Calculated properties

We ran r2SCAN on Co₃InSn₂ (P6/mmm, no. 191) and found that its density of states at the Fermi level with spin-orbit coupling is 0.31 per eV per atom.
We ran r2SCAN on Ti₆AuBi₂ (P6̄2m, no. 189) and found that its density of states at the Fermi level with spin-orbit coupling is 0.82 per eV per atom.
When YHfIn (P4/nmm, no. 129) is calculated with r2SCAN, the density of states at the Fermi level with spin-orbit coupling is 0.60 per eV per atom.
When Pd₂PtCd (Cmmm, no. 65) is calculated with r2SCAN, the density of states at the Fermi level with spin-orbit coupling is 0.59 per eV per atom.
We ran r2SCAN on Sr2Ag3Al4Sn (P-4m2) and found that its density of states at the Fermi level with spin-orbit coupling is 0.38 per eV per atom.
When LaNiSn (Pnma, no. 62) is calculated with r2SCAN, the density of states at the Fermi level with spin-orbit coupling is 0.69 per eV per atom.
When CaTiIr₂ (P4/mmm, no. 123) is calculated with r2SCAN, the density of states at the Fermi level with spin-orbit coupling is 0.36 per eV per atom and the E_coh (SOC) is 5.57 eV/atom.
When Y2CoOs3 (R-3m) is calculated with r2SCAN, the density of states at the Fermi level with spin-orbit coupling is 0.66 per eV per atom and the E_coh (SOC) is 6.32 eV/atom.
When Ba3Sn2Bi2 (C2/m) is calculated with r2SCAN+rVV10, the density of states at the Fermi level with spin-orbit coupling is 0.30 per eV per atom.
We ran r2SCAN on BaPt₂Al₂ (I4/mmm, no. 139) and found that its density of states at the Fermi level with spin-orbit coupling is 0.41 per eV per atom.
When NiPd2Au (R-3m) is calculated with r2SCAN, the density of states at the Fermi level with spin-orbit coupling is 0.54 per eV per atom.
We ran r2SCAN on Co₄Ni₇Pt (P1̄, no. 2) and found that its density of states at the Fermi level with spin-orbit coupling is 0.85 per eV per atom and its E_coh (SOC) is 4.66 eV/atom.
We ran r2SCAN on Pd₅Ag₂Au₄ (P1̄, no. 2) and found that its density of states at the Fermi level with spin-orbit coupling is 0.35 per eV per atom.
When Ni₂BiS (Pmma, no. 51) is calculated with r2SCAN+rVV10, the density of states at the Fermi level with spin-orbit coupling is 0.51 per eV per atom.
When VNi₂Ir₂ (C2/m, no. 12) is calculated with r2SCAN, the density of states at the Fermi level with spin-orbit coupling is 1.18 per eV per atom and the E_coh (SOC) is 5.57 eV/atom.
We ran r2SCAN+rVV10 on La₄Y₃MgTe₈ (R3̄m, no. 166) and found that its density of states at the Fermi level with spin-orbit coupling is 0.63 per eV per atom.
When LiThBr₄ (P2/m, no. 10) is calculated with r2SCAN+rVV10, the density of states at the Fermi level with spin-orbit coupling is 0.12 per eV per atom.
We ran r2SCAN on LaPtAlSi2 (I4mm) and found that its density of states at the Fermi level with spin-orbit coupling is 0.34 per eV per atom and its E_coh (SOC) is 5.25 eV/atom.
We ran r2SCAN on SrPd₃Te (I4mm, no. 107) and found that its density of states at the Fermi level with spin-orbit coupling is 0.75 per eV per atom.
We ran r2SCAN on Zr₂IrAl₃ (P6₃/mmc, no. 194) and found that its density of states at the Fermi level with spin-orbit coupling is 0.57 per eV per atom and its E_coh (SOC) is 5.56 eV/atom.
When Sc₅Ni₂Ir (I4/mcm, no. 140) is calculated with r2SCAN, the density of states at the Fermi level with spin-orbit coupling is 0.89 per eV per atom and the E_coh (SOC) is 5.01 eV/atom.
When WCoIr₂ (Amm2, no. 38) is calculated with r2SCAN, the density of states at the Fermi level with spin-orbit coupling is 0.50 per eV per atom and the E_coh (SOC) is 6.49 eV/atom.
We ran r2SCAN+rVV10 on VTeS (C2/m, no. 12) and found that its density of states at the Fermi level with spin-orbit coupling is 0.40 per eV per atom.
When Ta₂Nb (P3̄m1, no. 164) is calculated with r2SCAN, the density of states at the Fermi level with spin-orbit coupling is 1.20 per eV per atom and the E_coh (SOC) is 7.14 eV/atom.